r2SCAN+rVV10 run on Cs3Y2PaS6 (space group C2/m) finished: cell volume V (24 atoms) = 689.5 Å³
MACE-MPA-0 (machine-learned potential) run on AgNi2Sn (space group Fm-3m) finished: cell volume V = 235.8 Å³, number of formula units Z = 4
rSCAN run on LiCuSb (space group P6_3mc) finished: cell volume V = 108.3 Å³, number of formula units Z = 2
HSE run on TaRh (space group Pnma) finished: cell volume V = 250.9 Å³, number of atoms in the cell = 16
HISS run on Ti2Ir3Al (space group P4/mmm) finished: cell volume V (6 atoms) = 84.86 Å³
GGA-PBEsol run on Al3PSb2 (space group P3m1) finished: cell volume V (Z = 1) = 157.1 Å³
PBEsol+D3(BJ) run on MgTl2P2 (space group P6_3/mmc) finished: cell volume V (Z = 2) = 226.0 Å³
r²SCAN run on Rb2O (space group Cmcm) finished: cell volume V (Z = 4) = 297.4 Å³
GGA-PBE run on Li6BiSbO8 (space group P2) finished: cell volume V (Z = 1) = 168.4 Å³
RPBE run on monoclinic GeP (space group C2/m) (remark: it relaxed far from the starting structure) finished: cell volume V (Z = 12) = 740.4 Å³
GGA-PBEsol run on In5NP4 (space group R3m) finished: cell volume V (hexagonal axes) = 699.4 Å³, number of formula units Z = 3
LDA run on SrAg2Si2 (space group I4/mmm) finished: cell volume V (Z = 2) = 190.1 Å³, volume per atom = 19.01 Å³